TiSrO3 in P4mm, No. 99 by AM05 -> volume of the conventional unit cell (5 atoms) 59.50 Å³